First-principles data

trigonal TlPbSbCl6 (P-31c) / r2SCAN+rVV10 / electron mass (in the ab plane) 0.63 m_e / electron mass (along c) 1.1 m_e
monoclinic K3Na2TcO6 (C2/m) / r²SCAN / electron mass (at 8° from the normal to the bc plane) 1.5 m_e / electron mass (along b) 1.7 m_e / electron mass (at 8° from c) 2.6 m_e
RbNa2GaI4 (P2/m) / r2SCAN+rVV10 / electron mass (along b) 0.40 m_e / electron mass (along c) 0.41 m_e / electron mass (normal to the bc plane) 2.5 m_e
triclinic C18H18ClNOS (P-1) / r2SCAN+rVV10 / electron mass (at 4° from a) 4.8 m_e / electron mass (at 9° from the normal to the ac plane) 16 m_e
monoclinic Li3FeO4 (P2/c) / r2SCAN+U / electron mass (at 11° from [10−1]) 5.3 m_e / electron mass (along b) 6.1 m_e / electron mass (at 10° from [101]) 12 m_e
monoclinic C11H11N3O3 (P2_1) / r2SCAN+rVV10 / electron mass (at 2° from c) 25 m_e
tetragonal Rb2MgSnS4 (I-4) / r2SCAN+rVV10 / electron mass (in the ab plane) 0.45 m_e / electron mass (along c) 0.51 m_e
orthorhombic CsHoSiS4 (P2_12_12_1) / r2SCAN+rVV10 / electron mass (along b) 0.83 m_e / electron mass (along a) 1.3 m_e
trigonal CsAgV2Cl8 (P-3) / r2SCAN+U+rVV10 / electron mass (in the ab plane) 12 m_e / electron mass (along c) 18 m_e
CsAgMnTe2 (Cmme) / r2SCAN+rVV10 / electron mass (along a) 0.57 m_e / electron mass (along b) 0.62 m_e / electron mass (along c) 0.63 m_e
monoclinic Ba3Al2N4 (C2/c) / r²SCAN / electron mass (at 7° from the normal to the bc plane) 0.65 m_e / electron mass (at 7° from c) 1.2 m_e / electron mass (along b) 2.0 m_e
monoclinic Ca(O2)Br (C2/m) / r²SCAN / electron mass (normal to the ab plane) 1.3 m_e / electron mass (along a) 17 m_e / electron mass (along b) 21 m_e
CuAlTeO6 (P42nm) / r²SCAN / electron mass (in the ab plane) 9.4 m_e / electron mass (along c) 6.1 m_e
orthorhombic K2Ag2TiS4 (C222) / r2SCAN+rVV10 / electron mass (along a) 0.82 m_e / electron mass (along b) 1.0 m_e / electron mass (along c) 1.1 m_e
monoclinic TlRuBr6 (C2/m) / r2SCAN+rVV10 / electron mass (at 8° from [10−1]) 2.6 m_e / electron mass (at 8° from [101]) 4.5 m_e / electron mass (along b) 5.1 m_e
Rb2Li3F5 (Ibam) / r²SCAN / electron mass (along a) 0.62 m_e / electron mass (along c) 0.70 m_e / electron mass (along b) 0.85 m_e
monoclinic Ca5SnS6 (C2/m) / r²SCAN / electron mass (along [101]) 0.44 m_e / electron mass (along b) 0.45 m_e / electron mass (along [10−1]) 0.51 m_e
Ca2LaBiO6 (R-3) / r²SCAN / electron mass (in the ab plane) 1.1 m_e / electron mass (along c) 0.98 m_e
tetragonal Ce3Ti2N6 (I4/mmm) / r²SCAN / electron mass (in the ab plane) 3.5 m_e
monoclinic RbLiZnCl4 (P2_1/m) / r2SCAN+rVV10 / electron mass (at 4° from the normal to the ab plane) 0.44 m_e / electron mass (along b) 0.48 m_e / electron mass (at 4° from a) 0.52 m_e
tetragonal Nb2Co2InBi (I-42d) / r²SCAN / electron mass (in the ab plane) 1.6 m_e / electron mass (along c) 1.4 m_e
monoclinic Tc2Br3F3 (P2/c) / r2SCAN+rVV10 / electron mass (at 2° from c) 29 m_e / electron mass (at 2° from the normal to the bc plane) 36 m_e
monoclinic Cs2KNa2ReO6 (C2/m) / r²SCAN / electron mass (at 7° from c) 0.87 m_e / electron mass (at 7° from the normal to the bc plane) 2.4 m_e / electron mass (along b) 3.9 m_e
tetragonal LaAgPF (P4/nmm) / r²SCAN / electron mass (in the ab plane) 0.10 m_e / electron mass (along c) 1.0 m_e